Simulation summary

| Formula | Space group | Theory | Total solar absorptance of a smooth, flat surface [%] | Light transmittance τv of a layer of thickness 200 nm under daylight illumination [%] | Plasmonic quality factor −ε1/ε2 at 555 nm | R(555 nm) [%] |
|---|---|---|---|---|---|---|
| Ti4CoBi2 | I4/mcm | r2SCAN meta-GGA | 46 | 0.00 | 0.00 | 49 |